Simulation summary

HISS run on PbAl₂S₄ in I422, tetragonal finished: elastic stiffness coefficient c13 = 22.80 GPa, elastic stiffness coefficient c33 = 136.6 GPa, elastic stiffness coefficient c44 = 24.85 GPa, νH = 0.267, polycrystalline longitudinal sound velocity = 4.393 km s⁻¹, aggregate shear-wave velocity VS = 2.477 km s⁻¹
DFT (PBEsol) run on Ca2PI in R3m finished: elastic stiffness coefficient c13 = 15.41 GPa, elastic stiffness coefficient c33 = 65.73 GPa, elastic stiffness coefficient c44 = 6.90 GPa, νH = 0.313, polycrystalline longitudinal sound velocity = 4.006 km s⁻¹, aggregate shear-wave velocity VS = 2.090 km s⁻¹
r2SCAN meta-GGA run on AgCu₂Ga in P6̄m2, hexagonal finished: elastic stiffness coefficient c13 = 83.46 GPa, elastic stiffness coefficient c33 = 207.3 GPa, elastic stiffness coefficient c44 = 39.38 GPa, νH = 0.338, polycrystalline longitudinal sound velocity = 4.462 km s⁻¹, aggregate shear-wave velocity VS = 2.209 km s⁻¹
DFT (PBEsol) run on TaNbWRu in P4mm, tetragonal finished: elastic stiffness coefficient c13 = 168.7 GPa, elastic stiffness coefficient c33 = 436.9 GPa, elastic stiffness coefficient c44 = 89.76 GPa, orientationally averaged unscreened plasma frequency = 4.126 eV, ħω_p,ab = 4.256 eV, c-axis Drude plasma frequency = 3.854 eV
DFT (PBEsol) run on CsScTe₂ in P6₃/mmc, hexagonal, at the lattice parameters of RbScTe₂ finished: elastic stiffness coefficient c13 = 31.39 GPa, elastic stiffness coefficient c33 = 76.19 GPa, elastic stiffness coefficient c44 = 29.41 GPa, νH = 0.284, polycrystalline longitudinal sound velocity = 3.528 km s⁻¹, aggregate shear-wave velocity VS = 1.939 km s⁻¹